In3AsTe3 (space group Cm), CB electrons by HSE06+SOC → Seebeck coefficient at 900 K and a carrier concentration of 1e+18 cm⁻³ -188 μV/K, Seebeck coefficient at 900 K and a carrier concentration of 1e+19 cm⁻³ -167 μV/K, Seebeck coefficient at 900 K and a carrier concentration of 1e+20 cm⁻³ -92 μV/K
CdSnSbP (space group I2_12_12_1), CB electrons by HSE06+SOC → Seebeck coefficient at 900 K and a carrier concentration of 1e+18 cm⁻³ -170 μV/K, Seebeck coefficient at 900 K and a carrier concentration of 1e+19 cm⁻³ -152 μV/K, Seebeck coefficient at 900 K and a carrier concentration of 1e+20 cm⁻³ -116 μV/K
monoclinic GaAlO3, hole-type charge carriers by HSE06+SOC → Seebeck coefficient at 900 K and a carrier concentration of 1e+18 cm⁻³ 828 μV/K, Seebeck coefficient at 900 K and a carrier concentration of 1e+19 cm⁻³ 630 μV/K, Seebeck coefficient at 900 K and a carrier concentration of 1e+20 cm⁻³ 432 μV/K, Seebeck coefficient at 900 K and a carrier concentration of 1e+21 cm⁻³ 233 μV/K
MgH4C4O6 (space group C2/c), CB electrons by r2SCAN+SOC → Seebeck coefficient at 900 K and a carrier concentration of 1e+18 cm⁻³ -791 μV/K, Seebeck coefficient at 900 K and a carrier concentration of 1e+19 cm⁻³ -592 μV/K, Seebeck coefficient at 900 K and a carrier concentration of 1e+20 cm⁻³ -394 μV/K, Seebeck coefficient at 900 K and a carrier concentration of 1e+21 cm⁻³ -193 μV/K